First-principles data

PET-OMat-S (machine-learned potential) gives Sc₂CS in No. 115 a conventional cell volume (Z = 1) of 79.62 Å³.

PBE predicts that CrWGe₂Si₂ in No. 38 has a conventional cell volume of 166.4 Å³ and a number of formula units Z of 2.

HSE06 gives In₆Hg₃Hf₂La in No. 12 a conventional cell volume of 554.8 Å³ and a number of atoms in the cell of 24.

PET-OMAD-S (machine-learned potential) predicts that Be₂Si₂P₃Sb in No. 5 has a conventional cell volume of 289.5 Å³ and a number of formula units Z of 2.

rVV10 predicts that tetragonal platinous sulfide has a conventional cell volume of 77.91 Å³ and a number of atoms in the cell of 4.

PBEsol predicts that LaBa₂SbO₆ in No. 225 has a conventional cell volume of 641.9 Å³ and a number of formula units Z of 4.

r2SCAN gives SnIrPa in No. 216 a conventional cell volume (Z = 4) of 286.7 Å³.

r²SCAN+U+rVV10 gives iron dibromide in No. 12 a conventional cell volume of 153.0 Å³ and a number of atoms in the cell of 6.